First-principles data

thiogallate-type cadmium aluminum selenide by DFT (r2SCAN) → n_o 2.375, refractive index for light polarized along the c axis 2.353
BaSrSnSe4 [No. 40] by r2SCAN and r2SCAN+rVV10 → n_a 2.326, refractive index n_b (E ∥ b) 2.292, refractive index for light polarized along the c axis 2.371